DFT results

When Au₆MgZn₂ (#164) is calculated with r²SCAN, the field gradient Vzz (Mg) is -0.50 ×10²¹ V/m², the field gradient's asymmetry (Mg) is 0.00, the quadrupole coupling size (Mg) is 2.40 MHz, the highest NQR line (Mg) is 0.720 MHz, the field gradient Vzz (Zn) is -0.51 ×10²¹ V/m² and the field gradient's asymmetry (Zn) is 0.00.
When Sr2VF7 (P21/c) is calculated with r2SCAN+U, the field gradient Vzz (V) is -4.43 ×10²¹ V/m², the field gradient's asymmetry (V) is 0.78, the quadrupole coupling size (V) is 5.56 MHz and the highest NQR line (V) is 1.12 MHz.
When AsSbTiZr (#186) is calculated with r²SCAN, the field gradient Vzz (As) is 2.26 ×10²¹ V/m², the field gradient's asymmetry (As) is 0.00, the quadrupole coupling size (As) is 17.0 MHz and the highest NQR line (As) is 8.51 MHz.
We ran r²SCAN on MgPt₅Sc₆ (#71) and found that its field gradient Vzz (Mg) is -0.46 ×10²¹ V/m², its field gradient's asymmetry (Mg) is 0.43, its quadrupole coupling size (Mg) is 2.23 MHz and its highest NQR line (Mg) is 0.648 MHz.
When PaFe2B6 (Immm) is calculated with r²SCAN, the field gradient Vzz (Fe) is -4.83 ×10²¹ V/m² and the field gradient's asymmetry (Fe) is 0.88.
When Y2OTe2 (Ibam) is calculated with r2SCAN+rVV10, the field gradient Vzz (Y) is 9.25 ×10²¹ V/m², the field gradient's asymmetry (Y) is 0.40, the field gradient Vzz (O) is 0.30 ×10²¹ V/m², the field gradient's asymmetry (O) is 0.46, the quadrupole coupling size (O) is 0.184 MHz and the highest NQR line (O) is 0.053 MHz.
We ran r2SCAN+rVV10 on CaNSr (#160) and found that its field gradient Vzz (Sr) is -3.15 ×10²¹ V/m², its field gradient's asymmetry (Sr) is 0.00, its quadrupole coupling size (Sr) is 23.3 MHz, its highest NQR line (Sr) is 3.88 MHz, its field gradient Vzz (Ca) is 1.62 ×10²¹ V/m² and its field gradient's asymmetry (Ca) is 0.00.
We ran r2SCAN+U+rVV10 on MgFeBr4 (C2/m) and found that its field gradient Vzz (Mg) is 0.113 ×10²¹ V/m², its field gradient's asymmetry (Mg) is 0.01, its quadrupole coupling size (Mg) is 0.542 MHz, its highest NQR line (Mg) is 0.163 MHz, its field gradient Vzz (Fe) is 20.3 ×10²¹ V/m² and its field gradient's asymmetry (Fe) is 0.07.
We ran r2SCAN+rVV10 on BrH₆N₂Tl (#15) and found that its field gradient Vzz (Br) is 3.01 ×10²¹ V/m², its field gradient's asymmetry (Br) is 0.49, its quadrupole coupling size (Br) is 22.4 MHz and its highest NQR line (Br) is 11.7 MHz.
We ran r2SCAN+rVV10 on C₅H₈N₄O (#14) and found that its field gradient Vzz (O) is -11.9 ×10²¹ V/m², its field gradient's asymmetry (O) is 0.94, its quadrupole coupling size (O) is 7.39 MHz and its highest NQR line (O) is 1.97 MHz.
When cesium diiodobromide (CsI₂Br) (#62) is calculated with r2SCAN+rVV10, the field gradient Vzz (Cs) is -1.48 ×10²¹ V/m², the field gradient's asymmetry (Cs) is 0.42, the quadrupole coupling size (Cs) is 0.122 MHz, the highest NQR line (Cs) is 0.026 MHz, the field gradient Vzz (Br) is 32.4 ×10²¹ V/m² and the field gradient's asymmetry (Br) is 0.01.